Calculated properties

[r2SCAN+U] CdV2O(PO4)2 (Pnma): magnetic moment per formula unit = 4.00 μB
[r2SCAN meta-GGA] monoclinic AgZn₂InS₄ (#7): magnetic moment per formula unit = 0.00 μB
[r2SCAN+rVV10] monoclinic Rb₂Bi₂Hf₃S₁₀ (#12): magnetic moment per formula unit = 0.00 μB
[DD-r2SCANH] tetragonal Li₂MnCl₄ (#121) (remark: another spin order may be lower): magnetic moment per formula unit = 5.00 μB
[HSE06+D3] Li3AuS2 (Ibam): magnetic moment per formula unit = 0.00 μB
[optB86b-vdW] InAsSe (Pnma): magnetic moment per formula unit = 0.00 μB
[r2SCAN meta-GGA] hexagonal V₂SbI (#187): magnetic moment per formula unit = 0.00 μB
[r2SCAN+rVV10] SrTeO4 (P21/c): magnetic moment per formula unit = 0.00 μB
[r2SCAN meta-GGA] orthorhombic Cs₃AuSn₄ (#59): magnetic moment per formula unit = 0.00 μB
[rev-vdW-DF2] hexagonal Sn₃Si₄As₃P₄ (#174): magnetic moment per formula unit = 0.00 μB
[optB86b-vdW] monoclinic Ca₂Ga (#12): magnetic moment per formula unit = 0.00 μB